Calculated properties

Within G0W0+BSE, LiH4WNS4 (space group I-4, tetragonal) is found to have a lowest direct exciton binding energy of 1.150 eV, a lowest optically allowed excitonic transition energy of 3.091 eV and a 589 nm refractive index with excitonic contributions included of 2.196. C8H26Al2N4 (space group P-1, triclinic) was studied in G0W0+BSE, where its lowest direct exciton binding energy equals 1.178 eV, its lowest optically allowed excitonic transition energy equals 5.378 eV and its 589 nm refractive index with excitonic contributions included equals 1.650. Within HSE06+BSE, tetragonal zircon BiVO4 (space group I41/amd, tetragonal) (+0.8% biaxial strain in the (100) plane) is found to have a lowest direct exciton binding energy of 0.537 eV, a lowest optically allowed excitonic transition energy of 3.405 eV and a 589 nm refractive index with excitonic contributions included of 2.446. Experimentally, unstrained BiVO4 (phase not stated) has a refractive index of 2.45 (at 670 nm, mean index). Within HSE06+BSE, Cs2CaS2O8 (space group R-3m, rhombohedral) is found to have a lowest direct exciton binding energy of 1.124 eV and a 589 nm refractive index with excitonic contributions included of 1.715. Within HSE06+BSE, MgHfO3 (space group R-3, rhombohedral) is found to have a lowest direct exciton binding energy of 0.997 eV, a lowest optically allowed excitonic transition energy of 5.880 eV and a 589 nm refractive index with excitonic contributions included of 2.030. cubic ZnO2 (-1.5% biaxial strain in the (001) plane) was studied in HSE06+BSE, where its lowest direct exciton binding energy equals 1.198 eV, its lowest optically allowed excitonic transition energy equals 3.373 eV and its 589 nm refractive index with excitonic contributions included equals 1.923. XeF2 (space group I4/mmm) was studied in HSE06+BSE, where its lowest direct exciton binding energy equals 3.495 eV and its lowest optically allowed excitonic transition energy equals 2.748 eV. Within G0W0+BSE, PbNi2Br6 (space group P-31m, trigonal) is found to have a lowest direct exciton binding energy of 2.430 eV. Within HSE06+BSE, InVO4 (space group Cmcm) (+3% biaxial strain in the (001) plane, other dimensions held) is found to have a lowest direct exciton binding energy of 1.154 eV, a lowest optically allowed excitonic transition energy of 3.789 eV and a 589 nm refractive index with excitonic contributions included of 2.074. CaF2 (space group Fm-3m) (-1.5% uniaxial strain along [111]) was studied in G0W0+BSE, where its lowest direct exciton binding energy equals 1.315 eV, its lowest optically allowed excitonic transition energy equals 9.783 eV and its 589 nm refractive index with excitonic contributions included equals 1.522. As measured, unstrained CaF2 (Fm-3m) has an exciton binding energy of 1 eV (single crystal, from exciton peak to conduction band bottom, spectra accuracy about 0.6 eV, X-ray emission/quantum yield spectra). As measured, unstrained CaF2 (fluorspar, Fm-3m) has a refractive index of 1.434 (at 589 nm). Within HSE06+BSE, C8H6ClN (space group P-1, triclinic) is found to have a lowest direct exciton binding energy of 1.764 eV, a lowest optically allowed excitonic transition energy of 3.639 eV and a 589 nm refractive index with excitonic contributions included of 1.858. KBa2O6Cl (space group R-3m, rhombohedral) was studied in HSE06+BSE, where its lowest direct exciton binding energy equals 1.463 eV. Within HSE06+BSE, Sb3AsO4F4 (space group P1, triclinic) is found to have a lowest direct exciton binding energy of 0.613 eV, a lowest optically allowed excitonic transition energy of 3.987 eV and a 589 nm refractive index with excitonic contributions included of 2.124. Ta2O5 (space group Cmmm) (+5.4% shear strain between [100] and [010]) was studied in HSE06+BSE (remark: doubtful: the reference from which the result counts may be unsound), where its lowest direct exciton binding energy equals 0.660 eV. Within HSE06+BSE, SiCl4 (space group I-43m) (at 0.5 GPa) is found to have a lowest direct exciton binding energy of 2.770 eV, a lowest optically allowed excitonic transition energy of 5.699 eV, an onset of the high-absorption region (α ≥ 10/μm) of 5.549 eV, a R at 589 nm of 6.432 % and a refractive index n (λ = 589 nm) of 1.680. Within HSE06+BSE, BaAgAlF6 (space group P312, trigonal) (at 1.5 GPa) is found to have a lowest direct exciton binding energy of 2.401 eV, a R at 589 nm of 4.501 % and a refractive index n (λ = 589 nm) of 1.539. CsSbCl6 (space group R-3, rhombohedral) (-2.4% biaxial strain in the (0001) plane) was studied in HSE06+BSE, where its lowest direct exciton binding energy equals 2.034 eV and its lowest optically allowed excitonic transition energy equals 2.033 eV. Within HSE06+BSE, K2AuCuTe2 (space group C2/m, monoclinic) is found to have a lowest direct exciton binding energy of 0.684 eV, a lowest optically allowed excitonic transition energy of 1.491 eV and an onset of the high-absorption region (α ≥ 10/μm) of 1.336 eV. Si2CN4 (space group Aea2) was studied in HSE06+BSE, where its lowest direct exciton binding energy equals 1.435 eV and its 589 nm refractive index with excitonic contributions included equals 1.880. α-quartz SiO2 was studied in HSE06+BSE, where its lowest direct exciton binding energy equals 1.322 eV and its 589 nm refractive index with excitonic contributions included equals 1.587. When it is measured, the exciton binding energy is 0.6 eV (α-quartz, single crystal, approximate, absorption edge minus first exciton peak) and the refractive index is 1.544 (quartz, optical frequencies). AuAsO4 (space group I-4, tetragonal) was studied in HSE06+BSE, where its lowest direct exciton binding energy equals 1.744 eV and its lowest optically allowed excitonic transition energy equals 2.187 eV. Rb4SeSO6 (space group P3m1) was studied in HSE06+BSE, where its lowest direct exciton binding energy equals 1.852 eV, its lowest optically allowed excitonic transition energy equals 4.112 eV and its 589 nm refractive index with excitonic contributions included equals 1.734. Within HSE06+BSE, Ca2WO5 (space group C2, monoclinic) is found to have a lowest direct exciton binding energy of 1.732 eV, a lowest optically allowed excitonic transition energy of 3.608 eV and a 589 nm refractive index with excitonic contributions included of 2.059. zircon-type LuPO4 (space group I41/amd) (+3% uniaxial strain along [001], other dimensions held) was studied in HSE06+BSE (remark: doubtful), where its lowest direct exciton binding energy equals 1.719 eV, its lowest optically allowed excitonic transition energy equals 6.011 eV and its 589 nm refractive index with excitonic contributions included equals 1.869. Measurements on unstrained LuPO4 (I41/amd) find a refractive index of 1.855 (at 589 nm, along c).